DFT results

- tetragonal Ir3Zn [#139]: r²SCAN-L unit-cell volume (8 atoms) 114.5 Å³
- tetragonal FeO4Rh2 [#141]: r²SCAN+U unit-cell volume 315.3 Å³, number of atoms in the cell 28, volume per atom 11.26 Å³
- MnSe [P63/mmc]: DFT (r2SCAN) (remark: not the ground state; doubtful: it relaxed to a cell whose proportions differ from the given one's by over 8%) unit-cell volume 82.44 Å³, number of formula units Z 2
- tetragonal CsLiMnSe2 [#119]: r²SCAN+rVV10 unit-cell volume 263.2 Å³, number of formula units Z 2, volume per atom 26.32 Å³